{"compound": "ordered W0.6Mo0.4C", "space_group": "P-6m2, hexagonal", "method": "PBEsol", "wavenumber of the lowest-lying optical phonon at the Brillouin zone centre (negative if imaginary) [1/cm]": 100.8, "phonon-limited in-plane resistivity ρab at room temperature [micro-ohm cm]": 8.878, "c-axis resistivity due to electron-phonon scattering at room temperature [micro-ohm cm]": 12.24, "λ": 0.158, "electronic mean free path at room temperature [nm]": 23.92}
{"compound": "PdAu", "space_group": "C2/m", "method": "HSE12s", "wavenumber of the lowest-lying optical phonon at the Brillouin zone centre (negative if imaginary) [1/cm]": 71.95}
{"compound": "intermetallic MgPt2In", "space_group": "I4/mmm, tetragonal", "system": "-1.5% biaxial strain in the (001) plane", "method": "PBEsol", "wavenumber of the lowest-lying optical phonon at the Brillouin zone centre (negative if imaginary) [1/cm]": 86.09}
{"compound": "strontium calcium silicide (SrCaSi)", "space_group": "F-43m, cubic", "method": "PBEsol", "wavenumber of the lowest-lying optical phonon at the Brillouin zone centre (negative if imaginary) [1/cm]": 155.7}